Computed values

1. MoSTe (space group R3m), sheet, 1 layer: LDA energy of cleavage 0.33 J/m^2
2. Sb4As3Br3 (space group C2/m, No. 12), free-standing 2D crystal, 1-layer-thick film: PBE+D3(BJ) energy of cleavage 0.37 J/m^2
3. SnO (space group Pmn21), sheet, 1 layer: PBE+D3(BJ) energy of cleavage 0.39 J/m^2
4. beta-GaS (space group P6_3/mmc, No. 194), free-standing 2D crystal, 1-layer-thick film: PET-OMAD-S+D3(BJ) (machine-learned potential) energy of cleavage 0.44 J/m^2
5. TiSnSe4 (space group Pmn2_1, No. 31), free-standing 2D crystal, 2 monolayers: rVV10 energy of cleavage 0.40 J/m^2
6. GaSe (space group C2/m, No. 12), free-standing 2D crystal, 3 monolayers: PET-MAD-S 1.6+D3(BJ) (machine-learned potential) energy of cleavage 0.24 J/m^2
7. PbSnO2 (space group P4/nmm), sheet, 2 layers: LDA energy of cleavage 0.34 J/m^2
8. ZrTiSe4 (space group P2/m), sheet, 3 layers: LDA (remark: doubtful: it includes the strain energy of another functional's geometry) energy of cleavage 0.31 J/m^2
9. Mg2H2O3 (space group P-3m1, No. 164), free-standing 2D crystal, 2 monolayers: SevenNet-0+D3(BJ) (machine-learned potential) energy of cleavage 0.41 J/m^2
10. Fe2SeTe (space group P4/nmm, No. 129), free-standing 2D crystal, 1-layer-thick film: PBE+D3(BJ) energy of cleavage 0.56 J/m^2
11. Sn2SSe (space group P2_1/m, No. 11), free-standing 2D crystal, 2 monolayers: PBE+rVV10L energy of cleavage 0.47 J/m^2
12. 3R-MoSe2, free-standing 2D crystal, 3 monolayers: PBE+D3(BJ) energy of cleavage 0.58 J/m^2
13. TaSnS4 (space group P2/m), sheet, 3 layers: PBE+D3(BJ) energy of cleavage 0.45 J/m^2
14. CdI2-type MgI2 (space group P-3m1), sheet, 4 layers: PBE+D3(BJ) energy of cleavage 0.22 J/m^2
15. HfTaSe4 (space group P2/m, No. 10), free-standing 2D crystal, 2 monolayers: PBE+D3(BJ) energy of cleavage 0.56 J/m^2
16. Sb2SeTe2 (space group R3m, No. 160), free-standing 2D crystal, 2 monolayers: PBE+D3(BJ) energy of cleavage 0.51 J/m^2
17. W2MoS3Se3 (space group Cm, No. 8), free-standing 2D crystal, 1-layer-thick film: rev-vdW-DF2 energy of cleavage 0.37 J/m^2
18. CdCl2 (space group R-3m, No. 166), free-standing 2D crystal, 2 monolayers: r2SCAN+D3(BJ) energy of cleavage 0.20 J/m^2
19. InS (space group P-6m2, No. 187), free-standing 2D crystal, 4 monolayers: PBE+D3(BJ) energy of cleavage 0.30 J/m^2
20. SnCdSSe (space group R3m), sheet, 2 layers: rVV10 energy of cleavage 0.39 J/m^2
21. rhombohedral MoS2, free-standing 2D crystal, 3 monolayers: PBE+D3(BJ) energy of cleavage 0.55 J/m^2
22. HfSSe (space group Cm, No. 8), free-standing 2D crystal, 2 monolayers: PET-OMat-S+D3(BJ) (machine-learned potential) energy of cleavage 0.42 J/m^2
23. SnSeTe (space group P3m1, No. 156), free-standing 2D crystal, 4 monolayers: PBE+D3(BJ) energy of cleavage 0.51 J/m^2
24. MoSSe (space group Pnma, No. 62), free-standing 2D crystal, 4 monolayers: rVV10 energy of cleavage 0.46 J/m^2